DFT results

r²SCAN + spin-orbit coupling gives electrons in SrNb2O6 (P21/c) a highest power factor over relaxation time (300 K) of 12 ×10¹⁰ W/(m K² s), a highest power factor over relaxation time (600 K) of 29 ×10¹⁰ W/(m K² s) and a highest power factor over relaxation time (900 K) of 42 ×10¹⁰ W/(m K² s).
HSE06 + spin-orbit coupling gives CB electrons in ZnCa2Sb2 (Cmc2_1) a highest power factor over relaxation time (300 K) of 4.0 ×10¹⁰ W/(m K² s), a highest power factor over relaxation time (600 K) of 11 ×10¹⁰ W/(m K² s) and a highest power factor over relaxation time (900 K) of 19 ×10¹⁰ W/(m K² s).
HSE06 + spin-orbit coupling gives electrons in BaGa2O4 (Ama2) a highest power factor over relaxation time (600 K) of 7.1 ×10¹⁰ W/(m K² s) and a highest power factor over relaxation time (900 K) of 13 ×10¹⁰ W/(m K² s).
r²SCAN + spin-orbit coupling gives CB electrons in silver hexafluoroantimonate (Ia-3) a highest power factor over relaxation time (with a coefficient of at least 100 microvolt per K, 900 K) of 16 ×10¹⁰ W/(m K² s).